LuNiC$_2$ [Amm2] by GGA-PBEsol => volume of the unit cell 89.44 Å³, number of atoms in the cell 8, volume per atom 11.18 Å³
IrPt4Al5 [P4/m] by r²SCAN => unit cell volume 142.4 Å³, number of formula units Z 1
ZnTl$_3$AsSe$_4$ [P1] by GGA-PBEsol => cell volume (Z = 1) 253.0 Å³
Ga$_{12}$TeSe$_5$S$_4$ [P2/m] by GGA-PBEsol => cell volume 434.6 Å³, number of formula units Z 1
NaTl$_2$BiF$_6$ [C2/c] by r2SCAN+rVV10 => unit cell volume (40 atoms) 682.4 Å³
MgZn$_3$Si$_2$S$_8$ [R-3m] by r²SCAN => unit cell volume (hexagonal axes, 42 atoms) 758.3 Å³, volume per atom 18.05 Å³
MgBi2O4 [C2/m] by MACE-MPA-0 (machine-learned potential) => volume of the unit cell (Z = 2) 220.0 Å³
Co$_3$NiPd$_4$ [R-3m] by SevenNet-0 (machine-learned potential) => volume of the unit cell (hexagonal axes) 322.2 Å³, number of atoms in the cell 24
CsMnAu$_5$Zn$_2$ [P1] by r²SCAN => cell volume V (9 atoms) 204.9 Å³
K2BaSiS4 [I-42m] by HSEsol => conventional cell volume (16 atoms) 417.8 Å³
Ga$_4$PAs$_3$ [Amm2] by SCAN+rVV10 => volume of the unit cell 350.4 Å³, number of atoms in the cell 16, volume per atom 21.90 Å³
K2BaNpS4 [P2/m] by r2SCAN+rVV10 => unit cell volume (Z = 1) 232.5 Å³
Ag$_8$Hg$_3$AuGe$_4$Te$_8$S$_8$ [P1] by r2SCAN+rVV10 => conventional cell volume 837.4 Å³, number of atoms in the cell 32
NaCr2Tc4O5F13 [C2] by r2SCAN+U => cell volume V 651.5 Å³, number of formula units Z 2
PtCuPTe$_2$ [Cmc2$_1$] by GGA-PBEsol => conventional cell volume (20 atoms) 422.4 Å³
Li$_3$CuC$_6$ [C2/m] by GGA-PBE => volume of the conventional unit cell 397.6 Å³, number of atoms in the cell 40, volume per atom 9.940 Å³
BiGaO$_3$ [Cm] by vdW-DF3-opt2 => conventional cell volume 131.5 Å³, number of atoms in the cell 10
MgCd$_2$Zn$_3$Te$_6$ [P3m1] by GGA-PBEsol => volume of the conventional unit cell 369.9 Å³, number of formula units Z 1
(NH$_4$)$_2$Zn$_2$P$_6$O$_{18}$·8H$_2$O [P-1] by r2SCAN+rVV10 => volume of the conventional unit cell (Z = 1) 556.8 Å³, volume per atom 9.280 Å³
scheelite-type LiScF$_4$ by r²SCAN => unit cell volume (24 atoms) 248.2 Å³
ZrTe$_2$ [P-3m1] by PBE+D3(BJ) => unit cell volume 85.08 Å³, number of formula units Z 1
Tm$_3$Al$_5$O$_{12}$ [Ia-3d] by r²SCAN => unit cell volume (Z = 8) 1683 Å³
Zr$_3$MoW$_2$Si$_3$ [Amm2] by GGA-PBEsol => unit cell volume (18 atoms) 295.9 Å³, volume per atom 16.44 Å³
Cs$_2$SnBr$_2$Cl$_2$I$_2$ [Fmmm] by PET-OMat-S+D3(BJ) (machine-learned potential) => cell volume 1353 Å³, number of formula units Z 4
HgZn$_3$O$_4$ [C2] by r2SCAN+rVV10 => cell volume (32 atoms) 420.8 Å³
Ru$_2$AgCu$_3$ [Amm2] by r2SCAN+rVV10 => volume of the conventional unit cell 158.7 Å³, number of atoms in the cell 12
Co$_2$Ga$_3$ [P-3m1] by r²SCAN => unit cell volume (5 atoms) 67.40 Å³
BaSrTe$_2$ [P4/mmm] by r2SCAN+rVV10 => unit-cell volume (4 atoms) 161.1 Å³
Zn$_2$SSe [P3m1] by r²SCAN => cell volume V 84.57 Å³, number of formula units Z 1, volume per atom 21.14 Å³
SrHfO3 [Cmcm] by r2SCAN+D3(BJ)-ATM => volume of the conventional unit cell (Z = 4) 267.8 Å³, volume per atom 13.39 Å³
Nb$_{12}$Mo$_3$W [I4/mmm] by SOGGA => cell volume (32 atoms) 535.4 Å³
Rb$_3$Pb$_2$F$_{11}$ [I4/mmm] by r²SCAN => unit cell volume 642.2 Å³, number of formula units Z 2